Simulation summary

With r²SCAN, we obtain for CrH2 (I4/mmm, tetragonal) a cell volume (6 atoms) of 40.32 Å³ and a volume per atom of 6.720 Å³.
With PBE+D3(BJ), we obtain for InTe (R3m, rhombohedral) a cell volume V (hexagonal axes) of 422.1 Å³ and a number of formula units Z of 6.